Compound; Symmetry; Method; Result
chromium rhodium nitride (Cr2RhN); P-6m2, No. 187; r2SCAN; "second-order elastic constant C11 372 GPa; second-order elastic constant C12 96.2 GPa; second-order elastic constant C13 120 GPa; second-order elastic constant C33 467 GPa; second-order elastic constant C44 104 GPa"
Y2NiCu2; C2/m; r2SCAN; "second-order elastic constant C44 36.0 GPa; second-order elastic constant C55 23.7 GPa; second-order elastic constant C66 25.2 GPa; second-order elastic constant C15 21.7 GPa; second-order elastic constant C25 13.4 GPa; second-order elastic constant C35 10.2 GPa"
silver indium gallium telluride (AgInGa4Te8); C2, No. 5; r2SCAN+rVV10; "second-order elastic constant C44 26.4 GPa; second-order elastic constant C55 13.2 GPa; second-order elastic constant C66 26.7 GPa; second-order elastic constant C15 0.4 GPa; second-order elastic constant C25 0.1 GPa; second-order elastic constant C35 -0.4 GPa"
C10H22Cl2N2O4; P-1; r2SCAN+rVV10; "second-order elastic constant C24 2.2 GPa; second-order elastic constant C25 -1.1 GPa; second-order elastic constant C26 -2.0 GPa; second-order elastic constant C34 3.2 GPa; second-order elastic constant C35 -7.1 GPa; second-order elastic constant C36 -2.1 GPa"
CaC2O4 (calcium oxalate); C2/m, No. 12; r2SCAN; second-order elastic constant C46 -0.8 GPa
potassium sodium indium arsenide (K2NaInAs2); Ibam, No. 72; r2SCAN+rVV10; "second-order elastic constant C11 45.5 GPa; second-order elastic constant C12 16.8 GPa; second-order elastic constant C13 11.1 GPa; second-order elastic constant C22 43.6 GPa; second-order elastic constant C23 17.4 GPa; second-order elastic constant C33 49.4 GPa"
V-W-Al compound V4WAl; Cmmm, No. 65; r2SCAN; "second-order elastic constant C44 77.6 GPa; second-order elastic constant C55 57.5 GPa; second-order elastic constant C66 94.4 GPa"
titanium ruthenium arsenide (Ti2Ru3As2); R3m, No. 160; r2SCAN; "second-order elastic constant C11 342 GPa; second-order elastic constant C12 147 GPa; second-order elastic constant C13 147 GPa; second-order elastic constant C33 314 GPa; second-order elastic constant C44 77.8 GPa; second-order elastic constant C14 -2.0 GPa"
Sr2ZnF6; P21/c; r2SCAN; "second-order elastic constant C11 43.0 GPa; second-order elastic constant C12 37.9 GPa; second-order elastic constant C13 26.7 GPa; second-order elastic constant C22 96.8 GPa; second-order elastic constant C23 47.6 GPa; second-order elastic constant C33 81.1 GPa"
Sc4GeAsS2; P2/m, No. 10; r2SCAN; "second-order elastic constant C11 170 GPa; second-order elastic constant C12 48.8 GPa; second-order elastic constant C13 56.3 GPa; second-order elastic constant C22 169 GPa; second-order elastic constant C23 57.6 GPa; second-order elastic constant C33 158 GPa"
Y3AgAu; Cmcm; r2SCAN; "second-order elastic constant C11 113 GPa; second-order elastic constant C12 48.3 GPa; second-order elastic constant C13 46.2 GPa; second-order elastic constant C22 103 GPa; second-order elastic constant C23 48.6 GPa; second-order elastic constant C33 113 GPa"
Co-Pd compound Co2Pd; Pnma, No. 62; r2SCAN; "second-order elastic constant C11 274 GPa; second-order elastic constant C12 139 GPa; second-order elastic constant C13 158 GPa; second-order elastic constant C22 331 GPa; second-order elastic constant C23 110 GPa; second-order elastic constant C33 313 GPa"
molybdenum chromium silicide (MoCr2Si6); C222, No. 21; r2SCAN; "second-order elastic constant C11 434 GPa; second-order elastic constant C12 75.5 GPa; second-order elastic constant C13 115 GPa; second-order elastic constant C22 444 GPa; second-order elastic constant C23 119 GPa; second-order elastic constant C33 450 GPa"
Sc-Mo-Mn compound Sc3MoMn8; P1, No. 1; r2SCAN; "second-order elastic constant C45 1.9 GPa; second-order elastic constant C46 -0.5 GPa; second-order elastic constant C56 2.9 GPa"
silver phosphide (Ag2P3); C2/m, No. 12; r2SCAN; "second-order elastic constant C44 35.6 GPa; second-order elastic constant C55 29.8 GPa; second-order elastic constant C66 4.0 GPa; second-order elastic constant C15 -23.0 GPa; second-order elastic constant C25 3.4 GPa; second-order elastic constant C35 -7.5 GPa"
silver gold fluoride (Ag5AuF8); I-4, No. 82; r2SCAN; "second-order elastic constant C11 63.1 GPa; second-order elastic constant C12 46.0 GPa; second-order elastic constant C13 37.9 GPa; second-order elastic constant C33 66.8 GPa; second-order elastic constant C44 7.6 GPa; second-order elastic constant C66 13.6 GPa"